Simulation summary

Compound  Symmetry  Functional  Absorption cross section per particle volume (C_abs/V) for a small sphere immersed in water, 400 to 700 nm [μm²/μm³]  Absorption cross section per particle volume (C_abs/V) for a small sphere immersed in water, 700 to 1350 nm [μm²/μm³]
La3SeS3  No. 148  r2SCAN+rVV10  4.2  9.8
Mg5RhAu6  No. 71  DFT-r2SCAN  15  3.4